Computed values

gamma-TiCu; DFT (PBE); volume of the conventional unit cell (4 atoms): 57.79 Å³